Q: What does PET-OMAD-S (machine-learned potential) give for La5Bi3 (P6_3/mcm)?
A: The unit cell volume (16 atoms) is 531.0 Å³ and the volume per atom is 33.19 Å³.

Q: What does PET-OMat-S+D3(BJ) (machine-learned potential) give for chalcopyrite CuAlSe2 (I-42d)?
A: The conventional cell volume is 340.8 Å³ and the number of formula units Z is 4.

Task: estimate the PET-MAD-S 1.6 (machine-learned potential) result for CdInAlO4 (Imma).
Answer: unit cell volume 337.3 Å³ and number of atoms in the cell 28

Task: estimate the DFT (PBE) result for Ga3AlP2As2 (Pmm2).
Answer: volume of the unit cell 177.7 Å³ and number of formula units Z 1

Task: estimate the PET-OMat-S (machine-learned potential) result for La2Cu (I4/mcm).
Answer: cell volume V (Z = 4) 340.3 Å³

Q: What does DFT (PBEsol) give for Li2SnF6 (R3)?
A: The volume of the conventional unit cell (hexagonal axes) is 323.8 Å³ and the number of formula units Z is 3.

Task: estimate the HSE06 hybrid DFT result for Na2MgH4 (I4/mmm).
Answer: unit cell volume (14 atoms) 172.2 Å³

Task: estimate the DFT (PBEsol) result for B20 RuGe (P213).
Answer: cell volume (Z = 4) 112.6 Å³ and volume per atom 14.08 Å³

Q: What does revPBE give for LiMnNbO4 (Imma) (remark: not the ground state; doubtful)?
A: The unit-cell volume is 352.3 Å³ and the number of atoms in the cell is 28.

Task: estimate the r2SCAN meta-GGA result for CaLa2ZrSe6 (P-31m).
Answer: cell volume (Z = 1) 331.9 Å³

Task: estimate the rev-vdW-DF2 result for F (Cmce).
Answer: unit cell volume (8 atoms) 118.5 Å³

Task: estimate the DFT (PBE) result for MnCoP (P-62m).
Answer: unit-cell volume 101.6 Å³ and number of atoms in the cell 9

Task: estimate the DFT (PBEsol) result for tarbuttite (HZn2PO5).
Answer: unit cell volume 194.0 Å³ and number of atoms in the cell 18

Task: estimate the MACE-MPA-0 (machine-learned potential) result for CaPdRuSi2 (I-4m2).
Answer: unit cell volume 171.5 Å³ and number of atoms in the cell 10

Task: estimate the r2SCAN meta-GGA result for Sr2InO4 (I4/mmm).
Answer: conventional cell volume (14 atoms) 214.7 Å³ and volume per atom 15.34 Å³

Task: estimate the r2SCAN meta-GGA result for EuZn (Pnma) (remark: doubtful: it relaxed to a cell whose proportions differ from the given one's by over 8%).
Answer: volume of the conventional unit cell 221.3 Å³ and number of formula units Z 4

Task: estimate the DFT (PBE) result for CsAsF6 (R-3).
Answer: conventional cell volume (hexagonal axes) 453.3 Å³ and number of atoms in the cell 24

Task: estimate the DFT-LDA result for hcp Cu (P63/mmc).
Answer: conventional cell volume 21.76 Å³ and number of atoms in the cell 2

Q: What does PBE+D3(BJ) give for B2NP (Pmm2)?
A: The volume of the unit cell (Z = 2) is 95.84 Å³.

Task: estimate the HSEsol result for Y2Zn2Tl (P4/mbm).
Answer: volume of the conventional unit cell 224.1 Å³ and number of formula units Z 2

Q: What does r2SCAN+rVV10 give for CoSbS (Pbca)?
A: The unit-cell volume (Z = 8) is 399.1 Å³.

Task: estimate the PET-MAD-S 1.6 (machine-learned potential) result for TiNb4Mo5 (P4/mmm).
Answer: volume of the unit cell (Z = 1) 167.0 Å³

Q: What does HSE06 hybrid DFT give for WPt (Pmma)?
A: The unit cell volume (Z = 2) is 60.41 Å³.

Task: estimate the DFT (PBEsol) result for Sr6Mg3Zn2Cu (Cmmm).
Answer: volume of the conventional unit cell (24 atoms) 740.7 Å³

Q: What does MACE-MPA-0 (machine-learned potential) give for Ba4InNbO8 (C2/m)?
A: The unit cell volume (Z = 2) is 483.9 Å³.

Q: What does DFT (PBE) give for Li2HfN2 (P-3m1)?
A: The unit cell volume (5 atoms) is 50.01 Å³.

Task: estimate the optB86b-vdW result for NaBaP (P-62m).
Answer: volume of the unit cell 250.6 Å³ and number of atoms in the cell 9

Task: estimate the HSEsol result for Ta2Mo3 (Fmmm).
Answer: volume of the conventional unit cell (Z = 4) 320.7 Å³ and volume per atom 16.04 Å³

Q: What does vdW-DF-cx give for Mg2Au3Sb (P-3m1)?
A: The unit cell volume (6 atoms) is 114.8 Å³ and the volume per atom is 19.14 Å³.

Q: What does rigid-ion Morse (force field) give for triclinic CaGe2O5 (remark: doubtful)?
A: The unit-cell volume is 189.1 Å³, the number of atoms in the cell is 16 and the volume per atom is 11.82 Å³.

Q: What does MACE-MPA-0 (a learned potential that was trained on PBE), at its own relaxed structure and not DFT's give for half-Heusler MnIrSn?
A: The volume of the unit cell (12 atoms) is 233.8 Å³.

Q: What does r2SCAN+D4 give for SbOCl (Pnma)?
A: The conventional cell volume is 280.8 Å³ and the number of atoms in the cell is 12.